Calculated properties

crystal  space group  method  remark  result
monoclinic U₂ZnRb₂S₆  C2/m, No. 12  r2SCAN+rVV10  -  unit-cell volume 630.7 Å³; number of atoms in the cell 22
PtCuAl2  P2/m  GGA-PBEsol  -  volume of the conventional unit cell 55.74 Å³; number of atoms in the cell 4; volume per atom 13.94 Å³
monoclinic Nb₄TaN₅  C2/m, No. 12  PET-OMat-S (machine-learned potential)  -  unit cell volume 221.4 Å³; number of atoms in the cell 20
orthorhombic PdPt₃Fe₄  Pmmm, No. 47  HSE06  -  unit cell volume 113.9 Å³; number of formula units Z 1; volume per atom 14.24 Å³
monoclinic LaAcCs₂Se₃S  Pm, No. 6  HSE06  -  unit cell volume 293.7 Å³; number of formula units Z 1
cubic aurous iodide  F4̄3m, No. 216  N12  -  unit cell volume 267.4 Å³; number of atoms in the cell 8
trigonal Sn₂CuAu  P3̄m1, No. 164  r²SCAN  -  unit cell volume 82.56 Å³; number of atoms in the cell 4; volume per atom 20.64 Å³
monoclinic GeH₂F₂  C2/m, No. 12  LDA  doubtful: it relaxed to a cell whose proportions differ from the given one's by over 8%  unit cell volume (10 atoms) 118.5 Å³; volume per atom 11.85 Å³
cubic GaTi₃C  Pm3̄m, No. 221  GGA-PBEsol  -  unit cell volume (5 atoms) 69.82 Å³; volume per atom 13.96 Å³
rhombohedral ZrNaS₂  R3̄m, No. 166  GGA-PBEsol  -  conventional cell volume (hexagonal axes, Z = 3) 231.4 Å³; volume per atom 19.28 Å³
rhombohedral SnH₆C₂P₂O₆  R3̄, No. 148  r2SCAN+rVV10  -  volume of the conventional unit cell (hexagonal axes) 612.5 Å³; number of formula units Z 3
orthorhombic PtZrMg  Pnma, No. 62  r²SCAN  -  unit-cell volume 230.3 Å³; number of formula units Z 4; volume per atom 19.19 Å³
tetragonal Cd₂SrSi₂  I4/mmm, No. 139  GGA-PBEsol  -  unit-cell volume 219.3 Å³; number of atoms in the cell 10
trigonal SbAlNAs  P3m1, No. 156  GGA-PBE  -  unit cell volume (4 atoms) 84.98 Å³; volume per atom 21.24 Å³
tetragonal Al₃Ni₅Si₂  P4/mmm, No. 123  GGA-PBE  -  unit cell volume 117.4 Å³; number of atoms in the cell 10; volume per atom 11.74 Å³
monoclinic AlGaInN₃  Cc, No. 9  vdW-DF2  -  cell volume (Z = 4) 324.3 Å³; volume per atom 13.51 Å³